First-principles data

formula	symmetry	functional	result
B1 YSe	-	SCAN	volume of the conventional unit cell (8 atoms) 190.3 Å³; volume per atom 23.79 Å³
Fe₇GaP₈O₃₂	P1, No. 1	r2SCAN+U	unit cell volume (48 atoms) 752.6 Å³
HgTa₈Se	P4mm, No. 99	r2SCAN+rVV10	unit cell volume 186.9 Å³; number of atoms in the cell 10; volume per atom 18.69 Å³
Pt₅TiP	P4/mmm, No. 123	DFT-r2SCAN	cell volume (Z = 1) 106.6 Å³
Mo₂Si₃	P4̄c2, No. 116	PET-OMat-S (machine-learned potential)	unit cell volume (Z = 4) 312.3 Å³
ZrCrCuS₄	P2/m, No. 10	DFT-r2SCAN	cell volume (Z = 1) 128.2 Å³
Zn₂NiCuGe	P2/m, No. 10	DFT-r2SCAN	cell volume 138.8 Å³; number of atoms in the cell 10; volume per atom 13.88 Å³
Ag₂GeSTe₂	Cmc2₁, No. 36	PET-OMAD-S+D3(BJ) (machine-learned potential)	unit cell volume 614.3 Å³; number of atoms in the cell 24; volume per atom 25.60 Å³
HfSnS2SeTe	P1	r2SCAN+D3(BJ)	volume of the unit cell 315.0 Å³; number of formula units Z 2
Hg2In3	I4/mmm	DFT-r2SCAN	volume of the conventional unit cell 255.1 Å³; number of formula units Z 2
IrCuS₂	P2₁/m, No. 11	DFT-r2SCAN	conventional cell volume 146.4 Å³; number of formula units Z 2
Mo3AlGe4Si	C2	DFT-r2SCAN	cell volume 265.7 Å³; number of atoms in the cell 18
Ir2TiGa	I4/mmm	DFT-r2SCAN	unit cell volume 114.5 Å³; number of atoms in the cell 8
InY₃S₆	R3, No. 146	MACE-MPA-0 (machine-learned potential)	volume of the conventional unit cell (hexagonal axes, 30 atoms) 744.8 Å³
ZnAg2TiS4	I-4	DFT-r2SCAN	volume of the unit cell (16 atoms) 348.8 Å³
Rb₃Lu₂P₃O₁₂	C2/c, No. 15	DFT-r2SCAN	unit cell volume (80 atoms) 1224 Å³